Simulation summary

[HSE06 hybrid DFT] Ag1 Al2 Cu1 Se2 Te2 (#5): calculated electronic band gap = 2.0 eV
[r2SCAN meta-GGA] Bi2 Pd9 Sc1 (#123): ρλ product along the least favorable axis = 45.2 ×10⁻¹⁶ Ω m²
[r2SCAN + SOC] Au1 Bi1 Na2 (#63), free holes (remark: The undoped crystal's own electrons and holes change the coefficient by 10 μV/K or more up to 10¹⁸ per cm³ at 300 K, up to 10¹⁹ at 600 K and up to 10²⁰ at 900 K, and the second set's often at heavier doping and lower temperature too. Those values hang on the gap, and on giving electrons and holes the same relaxation time. r2SCAN usually makes a gap too narrow. HSE06 gives these bands a gap of 0.39 eV): peak relaxation-time-normalized power factor at 300 K = 17 ×10¹⁰ W/(m K² s), peak relaxation-time-normalized power factor at 600 K = 40 ×10¹⁰ W/(m K² s), peak relaxation-time-normalized power factor at 900 K = 61 ×10¹⁰ W/(m K² s)
[r2SCAN+rVV10 with HSE06 band edges] MgF2(101) (rutile structure)–CoAl(110) interface: electron barrier height = 3.14 eV
[GGA-PBEsol] ZnGa2Te4 (P-42m) (remark: doubtful): static k value = 14
[r2SCAN+rVV10 with HSE06 band edges] ZnSnSbAs (Cc), Nb on Sn's site: unpaired electron number in the q = 0 state = 1, unpaired electron number in the q = -1 state = 2
[r2SCAN+U+rVV10] Cl6 Fe1 Sn1 Tl2 (#2): density-of-states mass of conduction electrons = 3.3 m₀, effective density of states in the conduction band at 300 K = 1.5e+20 cm^-3, splitting between the lowest CB and the next like-spin CB = 0.15 eV, effective mass of holes = 1.6 m₀, mh* (DOS) = 1.9 m₀, effective density of states for holes at T = 300 K = 6.6e+19 cm^-3
[GGA-PBEsol] Co2 Ni3 Pt5 (#12), -0.8% biaxial strain in the (001) plane: density of states within about 0.2 eV of the Fermi energy = 1.280 states/eV per atom, spin polarisation in the vicinity of the Fermi level = -54.37 %, maximum site-projected spin moment = 1.895 μ_B, strain energy = 2.193 meV atom⁻¹, mean in-plane stress σ∥ (positive = tensile) = -3.298 GPa
[HSE06 hybrid DFT] Ga1 N1, Ca_Ga: (0/+1) donor level above the valence band = 0.03 eV, donor ionization energy (0/+1) = 3.17 eV, acceptor ionization energy (−1/0) = 0.49 eV, (−1/0) acceptor level below the conduction band = 2.71 eV [measured: Ga1 N1 (P63mc): defect level above the valence band 169 meV (for Ca, acceptor activation energy), defect level above the valence band 0.5 eV (for Ca, acceptor, -/0 transition, Ga site, photoluminescence)]
[r2SCAN+rVV10] Br6 H3 In1 (#148): energy above the convex hull = 54 meV atom⁻¹, crystal binding energy relative to isolated atoms = 2.36 eV atom⁻¹, theoretical density = 3.86 g/cm³
[r2SCAN+U] LiMg14Ni4TcO20 (P-1): enthalpy of formation = -2.6 eV atom⁻¹
[GGA-PBEsol] Ga1 Nb2 Ti1 (#123): ρλ along the c-axis = 13.32 10⁻¹⁶ Ω m²
[HSE06 hybrid DFT] Be4 N4 Th1 (#131): calculated electronic band gap = 2.5 eV
[r2SCAN meta-GGA] As1 Ge1 Ru2 (#26) (remark: metallic, and in good metals electrons carry most of the heat): bulk-to-shear modulus ratio = 2.01, longitudinal speed of sound = 5.84 km/s, shear wave velocity = 3.20 km/s, average elastic wave velocity vm = 3.56 km/s, Debye temperature TD = 432 K, lower limit of lattice thermal conductivity = 1.1 W/m·K
[r2SCAN+rVV10 shifted to the HSE06 gap] C4H8N3O3P (P21): long-wavelength refractive index = 1.70, high-frequency dielectric constant ε∞ = 2.91, index of refraction at 589 nm = 1.74, long-wavelength Δn = 0.204, 589 nm birefringence = 0.238, Abbe number Vd = 22
[r2SCAN+rVV10] K4Ac3NpS8 (R-3m): in-plane (ab) hole effective mass = 3.1 m₀
[SevenNet-l3i5+D3(BJ) (machine-learned potential)] C12H14Cl2N2O8 (#2): enthalpy of formation = -0.1 eV atom⁻¹
[the study of adsorption in HSE06+D4 (starting from r2SCAN's structures)] B3 Co2 Ta1 (#62), (210) face: H* adsorption energy ΔE_ads (hybrid DFT, HSE06+D4) = -0.84 eV
[r2SCAN meta-GGA] As1 Ca1 Pt3 (#129): compression modulus = 142 GPa
[r2SCAN meta-GGA] monoclinic Cd(OH)2: second-order elastic constant C11 = 86.7 GPa, second-order elastic constant C12 = 54.6 GPa, second-order elastic constant C13 = 55.8 GPa, second-order elastic constant C22 = 93.7 GPa, second-order elastic constant C23 = 44.6 GPa, second-order elastic constant C33 = 85.7 GPa
[r2SCAN meta-GGA] C1 Nb2 (#164): partial DOS of Nb 4d states at EF per eV and Nb atom = 0.38, partial DOS of C 2p states at EF per eV and C atom = 0.029
[r2SCAN+rVV10] Br4 Pd1 Rb1 Tl1 (#47): second-order elastic constant C44 = 6.7 GPa, second-order elastic constant C55 = 9.6 GPa, second-order elastic constant C66 = 9.1 GPa
[a photodiode's simulation (drift-diffusion, with HSE06's gap and AMSET on r2SCAN's bands)] Ga5 La3 O12 (#230): photodetector bandwidth = 6.74 GHz, bandwidth-efficiency product = 6.74 GHz, saturation current density J_sat = 748.7 A/cm², QE at 193 nm = 100 %
[optB88-vdW] La4 Pt1 S2 Se1 (#10), Te_Se, 1 in 4: density of states within about 0.4 eV of the Fermi energy = 0.613 states/eV per atom